Calculations on C2F6 (C2/m) with the Bethe-Salpeter equation for an X-ray absorption spectrum (on r2SCAN's bands) yield a X-ray absorption cross section at the first maximum of the carbon K edge from the Bethe–Salpeter equation of 17.8 Mb.